According to GGA-PBEsol, ZrIr7 (Fm-3m, #225) has a volume of the conventional unit cell of 466.9 Å³, a number of formula units Z of 4 and a volume per atom of 14.59 Å³.
At the MACE-MPA-0+D3(BJ) (machine-learned potential) level, Al4In2Ga2Te3Se5 (Pm) shows a cell volume V of 447.5 Å³, a number of formula units Z of 1 and a volume per atom of 27.97 Å³.
At the GGA-PBEsol level, CaPt5Bi6 (R32, #155) shows a cell volume (hexagonal axes, Z = 3) of 855.2 Å³ and a volume per atom of 23.76 Å³.
According to r²SCAN, μ-yttrium orthoborate (C2/c, #15) has a cell volume of 719.4 Å³ and a number of atoms in the cell of 60.
According to r²SCAN, BaAuGe2 (R-3m) has a cell volume V (hexagonal axes, Z = 3) of 297.4 Å³ and a volume per atom of 24.78 Å³.
At the PET-OMat-S (machine-learned potential) level, RhCuPt3 (I4mm, #107) shows a unit-cell volume (Z = 2) of 148.2 Å³.
At the PET-OMat-S (machine-learned potential) level, Sc2MoZn5 (I4mm) shows a volume of the unit cell (16 atoms) of 266.7 Å³.
At the PET-OMAD-S (machine-learned potential) level, La3LuTe2SeS (Pm, #6) shows a cell volume V (8 atoms) of 222.3 Å³.
According to GGA-PBEsol, La2Zn3Ga5 (P-4m2, #115) has a volume of the conventional unit cell of 190.5 Å³ and a number of atoms in the cell of 10.
At the MACE-MPA-0 (machine-learned potential) level, HfCrC2 (P4/mmm, #123) (remark: not the ground state) shows a unit cell volume (4 atoms) of 42.57 Å³.
According to HSE, SrCuAgGeS3Se (P1, #1) (remark: doubtful: this method may have relaxed the cell to another structure than the given one) has a cell volume of 180.0 Å³ and a number of formula units Z of 1.
At the r²SCAN+rVV10 level, AgGa4Te7 (Pmn21, #31) shows a unit cell volume (24 atoms) of 825.4 Å³.
According to PBE+U, pyrochlore Lu2V2O7 (Fd-3m) has a unit cell volume (88 atoms) of 994.4 Å³.
At the MACE-MPA-0 (machine-learned potential) level, LaTaN2O (Fmmm) shows a cell volume V (40 atoms) of 533.1 Å³.
At the GGA-PBE level, molybdenum shows a volume of the conventional unit cell of 31.82 Å³ and a number of atoms in the cell of 2.
According to r²SCAN, KAlSiS4 (I-4, #82) has a unit cell volume (14 atoms) of 348.0 Å³ and a volume per atom of 24.86 Å³.
At the MACE-MPA-0+D3(BJ) (machine-learned potential) level, GeSiN2O (P21, #4) shows a unit-cell volume of 128.7 Å³, a number of formula units Z of 2 and a volume per atom of 12.87 Å³.
According to PET-MAD-S 1.6 (machine-learned potential), Ra2SrCaBr8 (C2/m, #12) has a unit cell volume of 876.5 Å³ and a number of formula units Z of 2.
At the PET-MAD-S 1.6 (machine-learned potential) level, BaGa3Si (I4mm, #107) shows a unit cell volume of 218.0 Å³ and a number of atoms in the cell of 10.
At the optB88-vdW level, Zn4As2S (P4/mmm, #123) shows a unit cell volume (Z = 1) of 139.7 Å³ and a volume per atom of 19.96 Å³.
At the PET-OMat-S (machine-learned potential) level, lacunar spinel V4GaS8 (F-43m, #216) shows a unit-cell volume of 918.9 Å³ and a number of atoms in the cell of 52.
At the r²SCAN+rVV10 level, GaB2N2P (Amm2, #38) shows a cell volume (24 atoms) of 313.2 Å³.
According to r²SCANh, TlInO2 (R-3m, #166) has a unit cell volume (hexagonal axes, Z = 3) of 184.0 Å³.
According to r²SCAN, Sr2Ho3Ir4Ge4Si6 (P4/mbm, #127) has a unit cell volume of 721.2 Å³, a number of formula units Z of 2 and a volume per atom of 18.98 Å³.